Simulation summary

r2SCAN+rVV10 gives monoclinic Y4As2TeSe (P2/m) a 4d-projected local density of states at the Fermi level per eV per yttrium atom of 0.62, a 4s-projected local density of states at the Fermi level per eV per arsenic atom of 0.004, a 4p-projected local density of states at the Fermi level per eV per arsenic atom of 0.071, a 5s-projected local density of states at the Fermi level per eV per tellurium atom of 0.003, a 5p-projected local density of states at the Fermi level per eV per tellurium atom of 0.090 and a 4p-projected local density of states at the Fermi level per eV per selenium atom of 0.075. r2SCAN predicts that VPd5Zn4 (P4/mmm) has a 3d-projected local density of states at the Fermi level per eV per vanadium atom of 1.12, a 4d-projected local density of states at the Fermi level per eV per palladium atom of 0.13 and a 3d-projected local density of states at the Fermi level per eV per zinc atom of 0.006. r2SCAN predicts that tetragonal Sr2AgAl3Ge4 (P-4m2) has a 4d-projected local density of states at the Fermi level per eV per strontium atom of 0.10, a 4d-projected local density of states at the Fermi level per eV per silver atom of 0.038, a 3p-projected local density of states at the Fermi level per eV per aluminum atom of 0.11, a 4s-projected local density of states at the Fermi level per eV per germanium atom of 0.031 and a 4p-projected local density of states at the Fermi level per eV per germanium atom of 0.21. r2SCAN predicts that monoclinic Rh7SnBi2Te2 (C2/m) has a 4d-projected local density of states at the Fermi level per eV per rhodium atom of 0.62, a 5s-projected local density of states at the Fermi level per eV per tin atom of 0.078, a 5p-projected local density of states at the Fermi level per eV per tin atom of 0.12, a 6s-projected local density of states at the Fermi level per eV per bismuth atom of 0.053, a 6p-projected local density of states at the Fermi level per eV per bismuth atom of 0.38 and a 5s-projected local density of states at the Fermi level per eV per tellurium atom of 0.020. r2SCAN predicts that MnNi3 (P63/mmc) has a 3d-projected local density of states at the Fermi level per eV per manganese atom of 0.37 and a 3d-projected local density of states at the Fermi level per eV per nickel atom of 0.55. r2SCAN predicts that orthorhombic Sc4C2Se (Cmcm) has a 3d-projected local density of states at the Fermi level per eV per scandium atom of 0.56, a 2p-projected local density of states at the Fermi level per eV per carbon atom of 0.053 and a 4p-projected local density of states at the Fermi level per eV per selenium atom of 0.017. r2SCAN predicts that tetragonal Ti4RuAg (P4/mmm) has a 3d-projected local density of states at the Fermi level per eV per titanium atom of 0.49, a 4d-projected local density of states at the Fermi level per eV per ruthenium atom of 0.18 and a 4d-projected local density of states at the Fermi level per eV per silver atom of 0.039. r2SCAN predicts that monoclinic Y3Cu2Si4 (C2/m) has a 4d-projected local density of states at the Fermi level per eV per yttrium atom of 0.80, a 3d-projected local density of states at the Fermi level per eV per copper atom of 0.084 and a 3p-projected local density of states at the Fermi level per eV per silicon atom of 0.14. r2SCAN predicts that tetragonal ScZr12Zn3 (P4/mmm) has a 3d-projected local density of states at the Fermi level per eV per scandium atom of 0.81, a 4d-projected local density of states at the Fermi level per eV per zirconium atom of 0.99 and a 3d-projected local density of states at the Fermi level per eV per zinc atom of 0.013. r2SCAN predicts that orthorhombic Ni14ZnGa (Amm2) has a 3d-projected local density of states at the Fermi level per eV per nickel atom of 1.07, a 3d-projected local density of states at the Fermi level per eV per zinc atom of 0.013, a 4s-projected local density of states at the Fermi level per eV per gallium atom of 0.067 and a 4p-projected local density of states at the Fermi level per eV per gallium atom of 0.23. r2SCAN gives Zr6ON2 (Pnnm) a 4d-projected local density of states at the Fermi level per eV per zirconium atom of 0.86, a 2p-projected local density of states at the Fermi level per eV per oxygen atom of 0.10 and a 2p-projected local density of states at the Fermi level per eV per nitrogen atom of 0.13. r2SCAN predicts that monoclinic NiZrSe2 (P2/m) has a 3d-projected local density of states at the Fermi level per eV per nickel atom of 0.16, a 4d-projected local density of states at the Fermi level per eV per zirconium atom of 0.16 and a 4p-projected local density of states at the Fermi level per eV per selenium atom of 0.046. r2SCAN+rVV10 gives monoclinic Cr2PaSe6 (C2/m) a 3d-projected local density of states at the Fermi level per eV per chromium atom of 0.33, a 6d-projected local density of states at the Fermi level per eV per protactinium atom of 0.071, a 5f-projected local density of states at the Fermi level per eV per protactinium atom of 0.25 and a 4p-projected local density of states at the Fermi level per eV per selenium atom of 0.32. r2SCAN predicts that monoclinic W2CoNi6 (C2/m) has a 5d-projected local density of states at the Fermi level per eV per tungsten atom of 0.83, a 3d-projected local density of states at the Fermi level per eV per cobalt atom of 0.69 and a 3d-projected local density of states at the Fermi level per eV per nickel atom of 0.66. r2SCAN predicts that trigonal MgAg2In2 (P-3m1) has a 4d-projected local density of states at the Fermi level per eV per silver atom of 0.031, a 5s-projected local density of states at the Fermi level per eV per indium atom of 0.041 and a 5p-projected local density of states at the Fermi level per eV per indium atom of 0.30. r2SCAN predicts that ZrCoZn11 (C2/m) has a 4d-projected local density of states at the Fermi level per eV per zirconium atom of 0.98, a 3d-projected local density of states at the Fermi level per eV per cobalt atom of 1.24 and a 3d-projected local density of states at the Fermi level per eV per zinc atom of 0.008. r2SCAN gives tetragonal Ba2Au3GaAl4 (P-4m2) a 5d-projected local density of states at the Fermi level per eV per barium atom of 0.71, a 5d-projected local density of states at the Fermi level per eV per gold atom of 0.093, a 4s-projected local density of states at the Fermi level per eV per gallium atom of 0.054, a 4p-projected local density of states at the Fermi level per eV per gallium atom of 0.32 and a 3p-projected local density of states at the Fermi level per eV per aluminum atom of 0.62. r2SCAN gives Nb5Mo4Ru (P4/mmm) a 4d-projected local density of states at the Fermi level per eV per niobium atom of 0.31, a 4d-projected local density of states at the Fermi level per eV per molybdenum atom of 0.49 and a 4d-projected local density of states at the Fermi level per eV per ruthenium atom of 0.41. r2SCAN predicts that MgPd2Ga2 (P4/mbm) has a 4d-projected local density of states at the Fermi level per eV per palladium atom of 0.15, a 4s-projected local density of states at the Fermi level per eV per gallium atom of 0.069 and a 4p-projected local density of states at the Fermi level per eV per gallium atom of 0.28. r2SCAN predicts that cubic HfAgAuIn (F-43m) has a 5d-projected local density of states at the Fermi level per eV per hafnium atom of 0.69, a 4d-projected local density of states at the Fermi level per eV per silver atom of 0.031, a 5d-projected local density of states at the Fermi level per eV per gold atom of 0.093, a 5s-projected local density of states at the Fermi level per eV per indium atom of 0.018 and a 5p-projected local density of states at the Fermi level per eV per indium atom of 0.19. r2SCAN gives ScNiIr2B (P4/mmm) a 3d-projected local density of states at the Fermi level per eV per scandium atom of 0.033, a 3d-projected local density of states at the Fermi level per eV per nickel atom of 0.25, a 5d-projected local density of states at the Fermi level per eV per iridium atom of 0.075 and a 2p-projected local density of states at the Fermi level per eV per boron atom of 0.057. r2SCAN predicts that tetragonal Ti2CuIn (I4/mmm) has a 3d-projected local density of states at the Fermi level per eV per titanium atom of 0.62, a 3d-projected local density of states at the Fermi level per eV per copper atom of 0.064, a 5s-projected local density of states at the Fermi level per eV per indium atom of 0.011 and a 5p-projected local density of states at the Fermi level per eV per indium atom of 0.13. r2SCAN gives orthorhombic ErPdSn (Pnma) a 5d-projected local density of states at the Fermi level per eV per erbium atom of 0.52, a 4d-projected local density of states at the Fermi level per eV per palladium atom of 0.20, a 5s-projected local density of states at the Fermi level per eV per tin atom of 0.021 and a 5p-projected local density of states at the Fermi level per eV per tin atom of 0.39. r2SCAN gives cubic Rh2ZnSi (Fm-3m) a 4d-projected local density of states at the Fermi level per eV per rhodium atom of 0.42, a 3d-projected local density of states at the Fermi level per eV per zinc atom of 0.006 and a 3p-projected local density of states at the Fermi level per eV per silicon atom of 0.26. r2SCAN predicts that tetragonal Zr2VPt9 (P4/mmm) has a 4d-projected local density of states at the Fermi level per eV per zirconium atom of 0.12, a 3d-projected local density of states at the Fermi level per eV per vanadium atom of 0.86 and a 5d-projected local density of states at the Fermi level per eV per platinum atom of 0.34. r2SCAN+rVV10 predicts that Cs2IrI2Cl4 (I4/mmm) has a 5d-projected local density of states at the Fermi level per eV per iridium atom of 2.16, a 5p-projected local density of states at the Fermi level per eV per iodine atom of 0.81 and a 3p-projected local density of states at the Fermi level per eV per chlorine atom of 0.18. r2SCAN gives TaFe4Sn (F-43m) a 5d-projected local density of states at the Fermi level per eV per tantalum atom of 0.19, a 3d-projected local density of states at the Fermi level per eV per iron atom of 0.22, a 5s-projected local density of states at the Fermi level per eV per tin atom of 0.015 and a 5p-projected local density of states at the Fermi level per eV per tin atom of 0.15. r2SCAN gives tetragonal Mg2RhPd2Zn5 (P4/mbm) a 4d-projected local density of states at the Fermi level per eV per rhodium atom of 0.58, a 4d-projected local density of states at the Fermi level per eV per palladium atom of 0.13 and a 3d-projected local density of states at the Fermi level per eV per zinc atom of 0.006. r2SCAN predicts that tetragonal La2Rh4PdSn3 (P-4m2) has a 5d-projected local density of states at the Fermi level per eV per lanthanum atom of 0.42, a 4f-projected local density of states at the Fermi level per eV per lanthanum atom of 0.068, a 4d-projected local density of states at the Fermi level per eV per rhodium atom of 0.52, a 4d-projected local density of states at the Fermi level per eV per palladium atom of 0.18, a 5s-projected local density of states at the Fermi level per eV per tin atom of 0.085 and a 5p-projected local density of states at the Fermi level per eV per tin atom of 0.40. r2SCAN predicts that orthorhombic MgPdAl3 (Pnma) has a 4d-projected local density of states at the Fermi level per eV per palladium atom of 0.13 and a 3p-projected local density of states at the Fermi level per eV per aluminum atom of 0.27. r2SCAN predicts that tetragonal MnNi3Al4 (P4/mmm) has a 3d-projected local density of states at the Fermi level per eV per manganese atom of 0.75, a 3d-projected local density of states at the Fermi level per eV per nickel atom of 0.45 and a 3p-projected local density of states at the Fermi level per eV per aluminum atom of 0.23. r2SCAN predicts that hexagonal NiIr3 (P-6m2) has a 3d-projected local density of states at the Fermi level per eV per nickel atom of 1.08 and a 5d-projected local density of states at the Fermi level per eV per iridium atom of 1.03.